DFT results

- LaScMgSn2 (space group #119): DFT (r2SCAN) volume of the conventional unit cell (Z = 2) 271.4 Å³
- Heusler Rh2MnPb: DFT (r2SCAN) unit cell volume (16 atoms) 257.0 Å³
- (H3O)UO2(HSeO3)(SeO4) (space group #14): r2SCAN+D4 volume of the unit cell 860.9 Å³, number of atoms in the cell 68
- ordered MgS0.25Se0.75 (space group #160): MACE-MPA-0 (machine-learned potential) cell volume V (hexagonal axes) 628.0 Å³, number of atoms in the cell 24
- V2MoCr (space group #166): DFT (r2SCAN) cell volume (hexagonal axes, 12 atoms) 162.7 Å³
- CdZn2SSe2 (space group Cm): hybrid DFT (HSE06) conventional cell volume 285.4 Å³, number of formula units Z 2, volume per atom 23.78 Å³
- TaIrPtNi (space group #47): rMS-RPBEl unit cell volume 56.52 Å³, number of atoms in the cell 4
- LaIr3Si2 (space group #191): DFT (r2SCAN) unit cell volume (Z = 1) 100.7 Å³
- Pr2AlO3N (space group #107): DFT (r2SCAN) cell volume V 176.7 Å³, number of formula units Z 2, volume per atom 12.62 Å³
- AlS2 (space group #2): HSE06+D3 cell volume V 140.0 Å³, number of formula units Z 2, volume per atom 23.33 Å³
- beta-LiAl (space group Fd-3m): r2SCAN+D3(BJ) volume of the conventional unit cell (16 atoms) 248.5 Å³
- ordered Sn0.5Ge0.25Si0.25O2 (space group #65): rigid-ion Morse (force field) volume of the unit cell 248.5 Å³, number of atoms in the cell 24
- GeSi3 (space group I-42d): hybrid DFT (HSE06) conventional cell volume (16 atoms) 331.7 Å³
- Ge3Si5 (space group #8): DFT-PBEsol conventional cell volume 335.1 Å³, number of formula units Z 2, volume per atom 20.94 Å³
- LiAgSc2S4 (space group Imma): r2SCAN+rVV10 unit cell volume (32 atoms) 592.6 Å³
- β-Po: SG4 volume of the conventional unit cell (hexagonal axes, 3 atoms) 105.3 Å³